Computed values

According to r2SCAN+rVV10, Sn₃BaS₄ (space group Pm, #6) has a modulus of rigidity of 22.6 GPa, a Young's modulus of elasticity of 57.0 GPa, a transverse contraction ratio of 0.26, a crystallographic density Dx of 4.89 g/cc, a K of 38.4 GPa and a universal anisotropy index A^U of 1.2.
According to HSE06, Zn4SeS3 (space group R3m) has a theoretical smallest valence-to-conduction band separation at the same k-point of 2.64 eV, a theoretical energy gap including spin-orbit interaction of 2.51 eV, a crystallographic density Dx of 4.37 g/cc and an E_compound − E_competing phases of 10 meV atom⁻¹.
At the HSE06 level, IrAgBa₂S₄ (space group C2/m, #12) ((1,1) superlattice) shows a volume per atom of 26.0 A^3/atom.
At the r2SCAN shifted to the HSE06 gap level, FeLi₆N₄ (space group P4₂/nmc, #137) shows a n∞ of 2.50, a high-frequency dielectric constant of 6.27, a refractive index at 589 nm of 2.84, a birefringence in the long-wavelength limit of 0.294, an optical birefringence at 589 nm of 0.472 and a direct absorption onset at α = 1 μm⁻¹ of 2.46 eV.
According to r2SCAN+rVV10, amorphous La71Ti15Y14 oxide (remark: a learned potential made the glass) has a harmonic specific heat at 100 K of 0.183 J/(g K), a harmonic specific heat at 150 K of 0.260 J/(g K), a harmonic specific heat at 200 K of 0.313 J/(g K), a harmonic specific heat at 250 K of 0.348 J/(g K), a harmonic specific heat at room temperature of 0.372 J/(g K) and a harmonic specific heat at 400 K of 0.401 J/(g K).
At the r²SCAN level, Ir₂Sr₁₃ (space group P1̄, #2) shows a modulus of rigidity of 8.7 GPa, a Young's modulus of elasticity of 21.3 GPa, a transverse contraction ratio of 0.23, a crystallographic density Dx of 3.45 g/cc, a K of 13.0 GPa and a universal anisotropy index A^U of 0.69.
At the r²SCAN level, Cd₂GeP₄ (space group Pnma, #62) (T/K = 600) shows a percentage ratio of third-order to harmonic forces under classical thermal sampling of 24, a four-phonon scattering as a percentage of all scattering of heat-carrying phonons of 16 and an off-diagonal contribution to lattice thermal conductivity in percent of 8.
According to r²SCAN, BaRhP₂O₈ (space group C2/m, #12) has a C44 of 43.3 GPa, a C55 of 36.0 GPa, a C66 of 42.0 GPa, a C15 of -18.6 GPa, a C25 of -13.1 GPa and a C35 of -13.4 GPa.
According to r2SCAN with spin–orbit coupling, positive charge carriers (holes) in Dion–Jacobson Ta₂NdCsO₇ (space group P4/mmm, #123) has an absolute Seebeck coefficient S(T = 600 K) at doping level N = 1e+18 cm⁻³ of 764 μV/K, an absolute Seebeck coefficient S(T = 600 K) at doping level N = 1e+19 cm⁻³ of 566 μV/K, an absolute Seebeck coefficient S(T = 600 K) at doping level N = 1e+20 cm⁻³ of 368 μV/K and an absolute Seebeck coefficient S(T = 600 K) at doping level N = 1e+21 cm⁻³ of 179 μV/K.
At the r2SCAN+D3(BJ)-ATM level, Zn₂ZrY (space group Fm3̄m, #225) shows a D(E) averaged from about 0.2 eV below to about 0.2 eV above EF of 0.940 states/eV per atom and a mean magnitude of the group velocity on the Fermi surface of 2.586 10⁵ m/s.
At the r2SCAN shifted to the HSE06 gap level, Pd₂SrF₈ (space group C2/m, #12) shows a theoretical blueshift of the absorption onset from the bandgap of 0.02 eV, a direct absorption onset at α = 10 μm⁻¹ of 3.27 eV, a direct absorption coefficient at 589 nm of 0.00 per μm and an ideal solar cell efficiency for a 0.5 μm thick absorber with direct absorption only of 2.4 %.
At the r²SCAN level, Np₃CeNa₄N₈ (space group R3̄m, #166) shows a first-neighbor distance r(Np–N) of 2.22 Å, a first-neighbor distance r(Ce–N) of 2.36 Å and a first-neighbor distance r(Na–N) of 2.61 Å.